Computed values

| Formula | Symmetry | System | Functional | Result |
|---|---|---|---|---|
| Pr3Au3Sb4 | I-43d | at 600 K | r2SCAN+rVV10 | cubic anharmonic force as a percentage of the harmonic force at classical thermal displacements 27; percentage contribution of four-phonon processes to the scattering of heat-carrying phonons 8; wave-like tunneling share of κL in percent 17 |
| La2NiIrO6 (lanthanum nickel iridium oxide) | P21/c | - | r2SCAN+U | B0 172 GPa |
| La2PdPt3In2 | P3m1 | - | DFT (r2SCAN) | Fermi-level DOS including spin-orbit effects 0.48 per eV per atom |
| C4H5NO2S2 | P212121 | - | r2SCAN+rVV10 | density of states effective mass for electrons 10 m0; effective density of states in the conduction band at 300 K 8.3e+20 per cm³; ΔE to next CB 0.00 eV; effective hole mass 1.8 m0; m*_DOS,h 1.9 m0; effective valence band density of states (300 K) 6.5e+19 per cm³ |